Simulation summary

Q: What does hybrid DFT (HSE06) give for NaPS3 (R-3)?
A: The total magnetic moment is 0.00 μB/formula unit.

Q: What does DFT (r2SCAN) give for Na2Fe2OSe2 (I4/mmm) (remark: other calculations of this phase find no net moment)?
A: The total magnetic moment is 8.00 μB/formula unit.

Task: estimate the r2SCAN+U result for Cr2MoO6 (Pbcn) (remark: the magnetic order is undecided).
Answer: total magnetic moment 0.00 μB/formula unit

Q: What does r2SCAN+U+rVV10 give for Co(OH)F (R3m)?
A: The total magnetic moment is 0.00 μB/formula unit.

Q: What does r2SCAN+rVV10 give for Li2CaTa2O7 (I4/mmm)?
A: The total magnetic moment is 0.00 μB/formula unit.

Task: estimate the HSE03 result for CsKUBr6 (F-43m) (remark: another spin order may be lower).
Answer: total magnetic moment 2.00 μB/formula unit

Q: What does DFT (r2SCAN) give for SrMo2O7 (P21/c)?
A: The total magnetic moment is 0.00 μB/formula unit.

Task: estimate the DFT (LDA) result for Mn2Fe2CoPd2Ni (Fmmm) (remark: another spin order may be lower).
Answer: total magnetic moment 13.95 μB/formula unit

Task: estimate the DFT (r2SCAN) result for FeAu4Zn3 (P4/mmm) (remark: another spin order may be lower).
Answer: total magnetic moment 3.19 μB/formula unit

Q: What does PBE0 give for CaZn(CO3)2 (P-4n2)?
A: The total magnetic moment is 0.00 μB/formula unit.

Q: What does DFT (PBEsol) give for YB5C (P4mm)?
A: The total magnetic moment is 0.00 μB/formula unit.

Task: estimate the DFT (r2SCAN) result for Si24O48(O2) (I-4m2) (remark: the magnetic order is undecided).
Answer: total magnetic moment 1.00 μB/formula unit